* wurtzite ZnSe (space group P63mc): r2SCAN cell volume V 91.21 Å³, number of formula units Z 2, volume per atom 22.80 Å³
* monoclinic intermetallic PdAg2Sn4 (space group C2/m, monoclinic): PBEsol cell volume V 304.9 Å³, number of formula units Z 2
* orthorhombic niobium tungsten silicide (NbW2Si6) (space group C222, orthorhombic): PBE cell volume V (Z = 2) 250.8 Å³, volume per atom 13.93 Å³
* Nb: r2SCAN+D4 cell volume V 35.84 Å³, number of atoms in the cell 2, volume per atom 17.92 Å³
* rhombohedral intermetallic InAl (space group R-3m, rhombohedral): SevenNet-l3i5 (machine-learned potential) cell volume V (hexagonal axes) 131.0 Å³, number of formula units Z 3
* Sr3Cr2O6 (space group I4/mmm): r2SCAN+rVV10 cell volume V 296.3 Å³, number of atoms in the cell 22, volume per atom 13.47 Å³
* orthorhombic Y2SeSTe (space group Imm2, orthorhombic): PET-OMAD-S (machine-learned potential) cell volume V (Z = 2) 298.4 Å³, volume per atom 29.84 Å³
* hexagonal Li8GeO6 (space group P6_3cm, hexagonal): PBEsol cell volume V (30 atoms) 278.9 Å³, volume per atom 9.296 Å³
* WCu (space group P4/mmm): LDA cell volume V (Z = 1) 26.52 Å³, volume per atom 13.26 Å³
* SrTiO3 (space group Cmcm): r2SCAN+rVV10 cell volume V (Z = 8) 489.6 Å³
* orthorhombic HfZr3C2N2 (space group Pmm2, orthorhombic): PET-OMat-S (machine-learned potential) cell volume V 99.98 Å³, number of formula units Z 1
* trigonal Hf4Ti2TlPbB10 (space group P3m1, trigonal): r2SCAN cell volume V 213.7 Å³, number of atoms in the cell 18
* orthorhombic CeTeS (space group Pnma, orthorhombic): r2SCAN+rVV10 cell volume V (Z = 4) 300.0 Å³
* tetragonal intermetallic Hf3Zn (space group P4/mmm, tetragonal): LAK cell volume V (4 atoms) 84.26 Å³, volume per atom 21.06 Å³
* ε-Ag3Sn (space group Pmmn, orthorhombic): MACE-MPA-0 (machine-learned potential) cell volume V 155.8 Å³, number of formula units Z 2
* La2PtAgZn4 (space group Amm2): HSE12 cell volume V 331.4 Å³, number of formula units Z 2
* tetragonal strontium palladium zinc nitride (Sr2PdZnN) (space group P4/mmm, tetragonal): HSE12 cell volume V (Z = 1) 108.6 Å³, volume per atom 21.73 Å³
* rhombohedral magnesium iron tin sulfide (Mg3Fe2SnS8) (space group R-3m, rhombohedral): r2SCAN cell volume V (hexagonal axes, 42 atoms) 839.6 Å³
* zinc-blende GeSi (space group F-43m, cubic): HSE06 cell volume V 171.0 Å³, number of formula units Z 4
* monoclinic InAlSeTe (space group Pm, monoclinic): r2SCAN+D4 cell volume V 243.7 Å³, number of atoms in the cell 8
* MoSSe (space group P-6m2): GFN1-xTB (tight binding) (remark: doubtful: it relaxed to a cell whose proportions differ from the given one's by over 8%) cell volume V 113.9 Å³, number of atoms in the cell 6
* rhombohedral zirconium tantalum silicide (ZrTaSi2) (space group R-3m, rhombohedral): PBE cell volume V (hexagonal axes) 219.3 Å³, number of formula units Z 3
* ZnBeS2 (space group Pmn21): r2SCAN+rVV10 cell volume V (Z = 2) 133.5 Å³, volume per atom 16.69 Å³
* cubic La4AsN3 (space group Pm-3m, cubic): PBEsol cell volume V 168.2 Å³, number of atoms in the cell 8
* orthorhombic intermetallic Ta3V (space group Cmcm, orthorhombic): PBEsol cell volume V 265.0 Å³, number of formula units Z 4, volume per atom 16.56 Å³
* triclinic CsSiSe3 (space group P-1, triclinic): PET-MAD-S 1.6+D3(BJ) (machine-learned potential) cell volume V (10 atoms) 318.5 Å³
* fluorite TiO2 (space group Fm-3m, cubic): PBE cell volume V 112.3 Å³, number of formula units Z 4, volume per atom 9.358 Å³
* hexagonal GeZnSSe (space group P-6m2, hexagonal): rev-vdW-DF2 cell volume V (8 atoms) 210.4 Å³, volume per atom 26.31 Å³
* cubic Ru2GeSi (space group Fm-3m, cubic): LDA cell volume V 203.1 Å³, number of atoms in the cell 16
* orthorhombic zirconium silicide (Zr2Si) (space group Pnma, orthorhombic): r2SCAN cell volume V 238.1 Å³, number of atoms in the cell 12, volume per atom 19.84 Å³
* orthorhombic ScTi2B2O (space group Cmmm, orthorhombic): PBE cell volume V 130.6 Å³, number of atoms in the cell 12, volume per atom 10.88 Å³
* monoclinic tungsten molybdenum oxide (WMoO6) (space group P2_1/c, monoclinic): r2SCAN cell volume V 426.9 Å³, number of formula units Z 4